According to PBEsol+DMFT, a (110) slab of orthorhombic Co2IrW (Cmcm) (9.1 Å slab) has an electronic heat capacity coefficient γ of 25.776 mJ/(mol K²). At the PBEsol+DMFT level, PdO2F5 (P1) (at 0.5 GPa) shows an electronic heat capacity coefficient γ of 37.192 mJ/(mol K²). At the PBEsol+DMFT level, hexagonal GaCr3C2 (P6_3/mmc) (uniaxially strained by -0.5% along [11-20]) shows an electronic heat capacity coefficient γ of 22.170 mJ/(mol K²). Measurements on NbTe2 (C2/m) find a Sommerfeld coefficient of 3 mJ/(mol K²). According to PBEsol+DMFT, NbTe2 (Fmm2) has an electronic heat capacity coefficient γ of 9.027 mJ/(mol K²). At the PBEsol+DMFT level, hexagonal V3Se2Te4 (P-6m2) shows an electronic heat capacity coefficient γ of 57.330 mJ/(mol K²). According to PBEsol+DMFT, orthorhombic Au2Nb (Cmcm) has an electronic heat capacity coefficient γ of 4.194 mJ/(mol K²). According to PBEsol+DMFT, orthorhombic NiY2Ge (Amm2) has an electronic heat capacity coefficient γ of 5.860 mJ/(mol K²). At the PBEsol+DMFT level, trigonal TiSc2N3 (P-3m1) shows an electronic heat capacity coefficient γ of 3.336 mJ/(mol K²). At the PBEsol+DMFT level, tetragonal Ir6PtNi (P4/nmm) shows an electronic heat capacity coefficient γ of 28.752 mJ/(mol K²). At the PBEsol+DMFT level, orthorhombic AlW5Ti6 (Immm) shows an electronic heat capacity coefficient γ of 31.18 mJ/(mol K²). At the PBEsol+DMFT level, monoclinic NiPt2Mg (C2/m) shows an electronic heat capacity coefficient γ of 16.404 mJ/(mol K²). At the PBEsol+DMFT level, a (001) slab of orthorhombic CrHfP (Pnma) (14.9 Å slab) shows an electronic heat capacity coefficient γ of 13.086 mJ/(mol K²). According to PBEsol+DMFT, Cs2Fe4Se3S (Amm2) has an electronic heat capacity coefficient γ of 13.79 mJ/(mol K²). According to PBEsol+DMFT, cubic NiTa3 (Pm-3n) has an electronic heat capacity coefficient γ of 8.052 mJ/(mol K²). According to PBEsol+DMFT, rhombohedral Sn6AuNi5 (R-3) has an electronic heat capacity coefficient γ of 14.04 mJ/(mol K²). According to PBEsol+DMFT, cubic RhIrTa6 (Pm-3) has an electronic heat capacity coefficient γ of 7.808 mJ/(mol K²). At the PBEsol+DMFT level, cubic AlCoRuTa (F-43m) shows an electronic heat capacity coefficient γ of 16.396 mJ/(mol K²). At the PBEsol+DMFT level, orthorhombic CrP (Cmcm) shows an electronic heat capacity coefficient γ of 6.066 mJ/(mol K²). According to PBEsol+DMFT, Cr2Fe (Cmcm) has an electronic heat capacity coefficient γ of 24.567 mJ/(mol K²). According to PBEsol+DMFT, rhombohedral MoVS2Te2 (R3m) has an electronic heat capacity coefficient γ of 24.432 mJ/(mol K²). According to PBEsol+DMFT, Rh7Ni2 (P-31m) has an electronic heat capacity coefficient γ of 53.874 mJ/(mol K²). According to PBEsol+DMFT, tetragonal Ga4Nb2Ti (I4/mmm) has an electronic heat capacity coefficient γ of 4.515 mJ/(mol K²). At the PBEsol+DMFT level, rhombohedral Nb3Hf3Si2 (R32) (1/1 superlattice) shows an electronic heat capacity coefficient γ of 24.216 mJ/(mol K²). At the PBEsol+DMFT level, a (101) slab of tetragonal Al2Ir3Mo (P4/mmm) (13.8 Å slab) shows an electronic heat capacity coefficient γ of 6.276 mJ/(mol K²).